Computed values

Compound	Space group	Case	Method	Remark	Result
Zr2AlN	C2/m	-	r2SCAN+D3(BJ)	-	average DOS within approximately ±0.4 eV of the Fermi level 0.353 states/eV per atom
Li4WO5	P-1	H_i center, growth conditions giving the lowest defect formation energy	r2SCAN with HSE06 band edges	further charges may be stable	defect formation energy at the valence band maximum (q = +1) -2.21 eV; defect formation energy at the valence band maximum (q = 0) 1.54 eV; defect formation energy at the valence band maximum (q = -1) 7.07 eV
cubic PbSe (111)/rhombohedral Sb2Te3 (0001) stack	-	-	r2SCAN+rVV10	-	work of separation 0.320 J m⁻²; smallest cross-interface atomic separation 3.54 Å; interface dipole -0.171 eV
V3GaO8	Cm	-2.4% [010] uniaxial strain	r²SCAN	without LO-TO splitting	maximum zone-center phonon frequency (no LO-TO splitting) 939 cm⁻¹
tetragonal Mo2B (211)/orthorhombic NiSi (011) stack	-	-	r2SCAN+rVV10	-	work of separation 3.90 J m⁻²; smallest cross-interface atomic separation 2.08 Å; ΔΦ (Mo2B relative to NiSi) 0.0162 eV
Ni2ScSbO6	R3	-	r2SCAN+U	-	E_above_hull 0.0 meV per atom; D_calc 5.81 g cm⁻³; heat of formation with spin-orbit effects included -2.085 eV atom⁻¹
CsBiBe2Cl8	R-3	-	r2SCAN+rVV10	-	average net Bader charge per Cs atom 0.89 e; average net Bader charge per Bi atom 1.80 e; average net Bader charge per Be atom 1.72 e; average net Bader charge per Cl atom -0.77 e
MgRhP	P-62m	-	r²SCAN	-	shortest Rh–P bond length 2.42 Å; shortest Mg–P bond length 2.66 Å